First-principles data

Fr2AgAuCl6 (I4/mmm, No. 139) by r²SCAN+rVV10 -> silver 4d occupation number per atom 9.7, centroid of the occupied Ag 4d PDOS (E_VBM = 0) -2.90 eV, gold 5d occupation number per atom 9.1, centroid of the occupied Au 5d PDOS (E_VBM = 0) -4.12 eV, chlorine 3p occupation number per atom 5.5, centroid of the occupied Cl 3p PDOS (E_VBM = 0) -2.54 eV
Sc3Pd12In (P4/mmm, No. 123) by r2SCAN meta-GGA -> C_abs/V of a small sphere in water (400–700 nm) 10 μm²/μm³, C_abs/V of a small sphere in water (700–1350 nm) 5.8 μm²/μm³
PbZrO3 (100) (Pbam)/HfO2 (111) (P2_1/c) heterointerface by r²SCAN+rVV10 with HSE06 band edges -> hole barrier from PbZrO3 into HfO2 2.33 eV, electron barrier from HfO2 into PbZrO3 0.20 eV
FeP3O9 (P-1) by HSE06 hybrid DFT -> calculated bandgap energy 3.43 eV
Sn2Cd3SeTe4 (I4mm, No. 107) by r2SCAN meta-GGA -> density of electronic states g(E) within roughly 0.2 eV on either side of the Fermi level 0.170 states/eV per atom
Nb12MoIn3 (Pmmm, No. 47) by r2SCAN meta-GGA -> bandwidth of hyperbolic dispersion 0.00 eV, avg. Im ε_inter for λ from 800 to 2500 nm 65
InGa4P2Bi3 (I-4m2) by DFT (PBEsol) -> atomic volume 27.8 A^3/atom
Ti2WZn (Fm-3m, No. 225) by r2SCAN meta-GGA -> reflectivity at 450 nm 52 %, reflectivity at 550 nm 56 %, reflectivity at 633 nm 61 %, reflectivity at 650 nm 62 %
C6H14N8NiO2 (P2_1/c, No. 14) by r²SCAN+rVV10 -> nitrogen 2p occupation number per atom 3.3, centroid of the occupied N 2p PDOS (E_VBM = 0) -5.56 eV, hydrogen 1s occupation number per atom 0.6, centroid of the occupied H 1s PDOS (E_VBM = 0) -6.28 eV
cubic TiF3 by SOGGA -> Debye temperature from elastic wave velocities 543.5 K
Ga16SnGe7S8 (I-4, No. 82) by r²SCANh -> calculated bandgap energy 1.55 eV
Li3VO4·6H2O (R3, No. 146) by r2SCAN meta-GGA -> bulk elastic modulus 43 GPa
W7Te2S12 (Cm, No. 8) by vdW-DF3-opt2 -> exfoliation energy per unit area 21.8 meV/Å^2
NaBeF3 (C2/c, No. 15) by r2SCAN meta-GGA -> energy separation between the two highest valence bands 0.03 eV
Y2CoGeO6 (P21/c) by r²SCAN+U -> one-dimensional r.m.s. amplitude of vibration of yttrium atoms at 298 K 0.066 Å, one-dimensional r.m.s. amplitude of vibration of cobalt atoms at 298 K 0.066 Å, one-dimensional r.m.s. amplitude of vibration of germanium atoms at 298 K 0.056 Å, one-dimensional r.m.s. amplitude of vibration of oxygen atoms at 298 K 0.074 Å
TiIr2Cu (I4/mmm) by r2SCAN meta-GGA -> in-plane ρλ product 8.019 10⁻¹⁶ Ω m², bulk resistivity × MFP, c direction 8.372 10⁻¹⁶ Ω m²